DFT results

Formula, Space group, System, Theory, Surface formation energy [J/m^2]
Ho3Cu3AlSi2, Pnma, (111) surface, r2SCAN meta-GGA, 1.46